DFT results

compound; space group; case; theory; remark; result
Cd2HgS3; Cc; Er substitutional on Hg (Er_Hg), defect formation energy minimized over growth conditions; r²SCAN+rVV10 with HSE06 band edges; -; "energy of formation for net charge +1 with the electron chemical potential at the VBM -0.14 eV; energy of formation for net charge 0 with the electron chemical potential at the VBM 1.37 eV"
Nb2O4Sr; Pbcm; vacancy on the Nb sublattice (V_Nb), Wyckoff position 4d (0.16, 0.75, 0.25), growth conditions most favorable for the defect; r²SCAN with HSE06 band edges; -; energy of formation for net charge -3 with the electron chemical potential at the VBM 6.30 eV
ordered Cd0.5Zn0.5Se; Cm; vanadium substitutional on Zn, under growth conditions most conducive to the defect, on the 2a site at (0.49, 0, 0.48); r²SCAN+rVV10 with HSE06 band edges; -; "energy of formation for net charge +3 with the electron chemical potential at the VBM 0.58 eV; energy of formation for net charge +2 with the electron chemical potential at the VBM 0.07 eV; energy of formation for net charge +1 with the electron chemical potential at the VBM -0.13 eV; energy of formation for net charge 0 with the electron chemical potential at the VBM 1.16 eV"
MgSe2O5; Pbcn; Mg vacancy, in the growth that favours it most; r²SCAN with HSE06 band edges; -; "energy of formation for net charge +2 with the electron chemical potential at the VBM 3.03 eV; energy of formation for net charge +1 with the electron chemical potential at the VBM 3.68 eV; energy of formation for net charge 0 with the electron chemical potential at the VBM 3.95 eV; energy of formation for net charge -1 with the electron chemical potential at the VBM 4.20 eV; energy of formation for net charge -2 with the electron chemical potential at the VBM 5.44 eV"
Bi3InSe6; R3m; vacancy on the Se sublattice (V_Se), under growth conditions most conducive to the defect, on the 3a site at (0, 0, 0.41); r²SCAN+rVV10 with HSE06 band edges; further charges may be stable; "energy of formation for net charge +2 with the electron chemical potential at the VBM -0.05 eV; energy of formation for net charge +1 with the electron chemical potential at the VBM 0.67 eV; energy of formation for net charge 0 with the electron chemical potential at the VBM 1.19 eV"
O12Sc2W3; Pbcn; Sc self-interstitial (Sc_i), defect formation energy minimized over growth conditions; r²SCAN with HSE06 band edges; further charges may be stable; "energy of formation for net charge +3 with the electron chemical potential at the VBM -7.40 eV; energy of formation for net charge +2 with the electron chemical potential at the VBM -3.89 eV; energy of formation for net charge +1 with the electron chemical potential at the VBM 0.52 eV; energy of formation for net charge 0 with the electron chemical potential at the VBM 5.82 eV"
Ba2O6SrW; R-3; N substitutional on O (N_O), defect formation energy minimized over growth conditions; r²SCAN with HSE06 band edges; -; "energy of formation for net charge +3 with the electron chemical potential at the VBM -2.78 eV; energy of formation for net charge +2 with the electron chemical potential at the VBM -1.96 eV; energy of formation for net charge +1 with the electron chemical potential at the VBM -0.14 eV; energy of formation for net charge 0 with the electron chemical potential at the VBM 2.13 eV; energy of formation for net charge -1 with the electron chemical potential at the VBM 4.00 eV"
CaO6Pt3; Cmmm; Cl substitutional on O (Cl_O), Wyckoff 8p (0.21, 0.37, 0), in the growth environment where the defect forms most readily; r²SCAN with HSE06 band edges; further charges may be stable; energy of formation for net charge +1 with the electron chemical potential at the VBM 2.64 eV